SG4 run on indium tantalate (InTaO4) (Cmmm) finished: volume of the conventional unit cell (12 atoms) = 148.7 Å³, volume per atom = 12.39 Å³
PBE run on hcp Ni (P63/mmc) finished: unit cell volume (2 atoms) = 21.80 Å³
PET-OMat-S (machine-learned potential) run on Mg3ZnTe4 (magnesium zinc telluride) (Pm-3m) finished: unit cell volume = 209.2 Å³, number of formula units Z = 1
PET-MAD-S 1.6 (machine-learned potential) run on CdZnO2 (cadmium zinc oxide) (R3m) finished: unit cell volume (hexagonal axes) = 166.3 Å³, number of atoms in the cell = 12
r2SCAN run on MnCoO4 (Imma) finished: unit-cell volume (Z = 4) = 250.8 Å³, volume per atom = 10.45 Å³
PET-MAD-S 1.6 (machine-learned potential) run on Rb2Cs2PBr (R-3m) finished: unit cell volume (hexagonal axes) = 882.9 Å³, number of atoms in the cell = 18
r2SCANh run on Tl4Nb2S11 (thallium niobium sulfide) (P-1) finished: cell volume V (Z = 2) = 911.2 Å³
rev-vdW-DF2 run on BiSb2Te3 (P-3m1) finished: volume of the conventional unit cell = 399.2 Å³, number of formula units Z = 2, volume per atom = 33.27 Å³
PBEsol run on PZT 50/50 (Pb2ZrTiO6) (P4/mmm) finished: conventional cell volume = 131.7 Å³, number of atoms in the cell = 10, volume per atom = 13.17 Å³
PET-OMat-S (machine-learned potential) run on Pt8AgAu (P2/m) finished: volume of the conventional unit cell = 159.5 Å³, number of formula units Z = 1
EAM (force field) run on AgPt7 intermetallic (R-3m) finished: unit cell volume (hexagonal axes) = 363.9 Å³, number of atoms in the cell = 24
PBE+D3(BJ) run on Hf2ZrS6 (hafnium zirconium sulfide) (C2/m) finished: conventional cell volume = 390.7 Å³, number of atoms in the cell = 18
r2SCAN+U run on Mg2NiIrO6 (magnesium nickel iridium oxide) (P21/c) finished: unit cell volume (20 atoms) = 198.6 Å³, volume per atom = 9.930 Å³
r2SCAN+SOC run on RuNbCN (Amm2) finished: volume of the conventional unit cell = 168.7 Å³, number of atoms in the cell = 16
LDA run on KBrF2 (P63/mmc) finished: conventional cell volume (8 atoms) = 173.3 Å³
LDA run on chalcopyrite magnesium silicon nitride (I-42d) finished: unit cell volume = 165.8 Å³, number of formula units Z = 4
r2SCAN+rVV10 run on InNbO3 (P21/c) finished: unit cell volume (Z = 4) = 283.8 Å³
r2SCAN+U run on Ac2MnSnO6 (C2/m) finished: unit-cell volume = 281.6 Å³, number of atoms in the cell = 20, volume per atom = 14.08 Å³
PBEsol run on K3H2Cl (P-3m1) finished: unit cell volume (6 atoms) = 150.3 Å³, volume per atom = 25.05 Å³
MEAM (force field) run on MnFe3Ni4 intermetallic (P2/m) finished: volume of the unit cell (8 atoms) = 92.41 Å³, volume per atom = 11.55 Å³
r2SCAN+rVV10 run on As4S (Pmma) finished: unit-cell volume (Z = 2) = 259.7 Å³
r2SCAN+rVV10 run on TlScMo2O8 (thallium scandium molybdenum oxide) (P-3m1) finished: volume of the conventional unit cell (12 atoms) = 211.7 Å³
r2SCAN+rVV10 run on GdTh2SbAs2 (P63/mmc) finished: cell volume V (Z = 2) = 337.8 Å³, volume per atom = 28.15 Å³
LDA run on MnPtS2 (manganese platinum sulfide) (P-3m1) (remark: not the ground state) finished: unit cell volume = 56.65 Å³, number of atoms in the cell = 4
PET-MAD-S 1.6 (machine-learned potential) run on Cu2Al3 (P-3m1) finished: volume of the conventional unit cell = 72.94 Å³, number of formula units Z = 1
PET-OMAD-S (machine-learned potential) run on In4GaAlP6 (indium gallium aluminum phosphide) (P3m1) finished: volume of the conventional unit cell = 284.0 Å³, number of formula units Z = 1
r2SCAN run on InAl3P4 (Pmm2) finished: unit cell volume = 173.7 Å³, number of atoms in the cell = 8, volume per atom = 21.71 Å³
vdW-DF-cx run on Ta3VC4 (Pmmm) finished: unit cell volume = 84.82 Å³, number of atoms in the cell = 8
MACE-MPA-0 (machine-learned potential) run on RbVBr3 (P63/mmc) finished: volume of the conventional unit cell (Z = 2) = 327.8 Å³
WC run on LiCaAs (lithium calcium arsenide) (P4/nmm) finished: cell volume V = 165.2 Å³, number of formula units Z = 2, volume per atom = 27.54 Å³
r2SCAN run on Y2Fe2GaGe2Si (Amm2) finished: volume of the unit cell = 283.7 Å³, number of formula units Z = 2
BEEF-vdW run on Hf8Ti4OsRu3 intermetallic (I4/mmm) finished: unit-cell volume = 592.6 Å³, number of formula units Z = 2